Computed values

| formula | symmetry | functional | result |
|---|---|---|---|
| sodium tantalum niobium oxide Na<sub>2</sub>TaNbO<sub>6</sub> | Imm2, no. 44 | r²SCAN | unit-cell volume 247.7 Å³; number of formula units Z 2 |
| GaAlO3 | Cm | PET-OMat-S (machine-learned potential) | unit cell volume (20 atoms) 206.1 Å³ |
| AlB2-type YB<sub>2</sub> | P6/mmm, no. 191 | vdW-DF2 | volume of the unit cell (Z = 1) 37.52 Å³; volume per atom 12.51 Å³ |
| potassium platinum fluoride KPtF<sub>6</sub> | R-3m, no. 166 | GGA-PBEsol | cell volume (hexagonal axes) 362.6 Å³; number of atoms in the cell 24; volume per atom 15.11 Å³ |
| Lu<sub>2</sub>S<sub>2</sub>Te | Immm, no. 71 | GGA-PBEsol | volume of the conventional unit cell 272.5 Å³; number of atoms in the cell 10 |
| rubidium thallium bromide Rb<sub>4</sub>TlBr<sub>6</sub> | P4/mnc, no. 128 | r2SCAN+rVV10 | volume of the conventional unit cell 757.2 Å³; number of formula units Z 2 |
| tungsten chloride WCl<sub>4</sub> | C2/m, no. 12 | BLYP | volume of the conventional unit cell (20 atoms) 1272 Å³ |
| Sn3S2Se2Te2 | P3m1 | LDA | volume of the conventional unit cell 226.8 Å³; number of atoms in the cell 9 |